{"compound": "cubic Fr₂YbAgCl₆", "space_group": "Fm-3m", "method": "r²SCAN+rVV10", "energy above the convex hull [meV/atom]": 0.0, "D_calc [g cm⁻³]": 5.26}
{"compound": "tetragonal Nb₄AgAu₅", "space_group": "P4/mmm", "method": "r2SCAN", "reflectance at 450 nm [%]": 50, "reflectance at 550 nm [%]": 61, "reflectance at 633 nm [%]": 64, "reflectance at 650 nm [%]": 65}
{"compound": "tetragonal FePt₆Ni", "space_group": "P4/mmm", "system": "+1% biaxial strain in the (001) plane", "method": "PBEsol", "V/N [A^3/atom]": 14.2}
{"compound": "cubic VAu₇", "space_group": "Fm-3m", "method": "r2SCAN", "N(EF) with SOC [per eV per atom]": 0.46}
{"compound": "RbSnH", "space_group": "P21/m", "method": "r²SCAN+rVV10", "total magnetic moment per atom [μ_B/atom]": 0.00}
{"compound": "rhombohedral NpB₂Si", "space_group": "R-3m", "method": "PBEsol", "D_calc [g cm⁻³]": 8.172, "average nearest-neighbour interatomic distance [Å]": 2.011, "lattice constant a [Å]": 7.313, "c lattice constant [Å]": 11.32, "avg. NN distance at the Si site (2 neighbors) [Å]": 1.946}
{"compound": "triclinic In₄Ga₄Se₇Te", "space_group": "P1", "system": "V_Se (q = 0) defect (site 7 of 7), 32-atom cell", "method": "r²SCAN+D4", "calculated maximum bandgap in the neighbourhood of the Fermi energy [eV]": 0.572, "calculated electronic gap between occupied and empty levels [eV]": 0.572}
{"compound": "cubic Rb₃TeO₄F", "space_group": "P-43m", "method": "r2SCAN", "avg. Bader vol. (Rb) [Å3]": 28.4, "avg. Bader vol. (Te) [Å3]": 14.0, "avg. Bader vol. (O) [Å3]": 21.0, "avg. Bader vol. (F) [Å3]": 19.8}
{"compound": "MoPt2-type VPt₂", "method": "rVV10", "total magnetic moment per atom [μ_B/atom]": 0.00}
{"compound": "K2MoO4", "space_group": "C2/m", "system": "electrons", "method": "HSE06 + SOC", "thermoelectric power (TEP) at room temperature with doping of 1e+18 per cubic centimetre [μV/K]": -652, "thermoelectric power (TEP) at room temperature with doping of 1e+19 per cubic centimetre [μV/K]": -454, "thermoelectric power (TEP) at room temperature with doping of 1e+20 per cubic centimetre [μV/K]": -257, "thermoelectric power (TEP) at room temperature with doping of 1e+21 per cubic centimetre [μV/K]": -76}
{"compound": "ThMoB4", "space_group": "Cmmm", "method": "r2SCAN", "absolute value of the nuclear quadrupole coupling constant of molybdenum [MHz]": 1.25, "position of the highest-frequency peak in the molybdenum NQR spectrum [MHz]": 0.375}
{"compound": "CaLaBi6", "space_group": "P4/mmm", "method": "r²SCAN+rVV10", "formation energy per atom [eV atom⁻¹]": -0.53}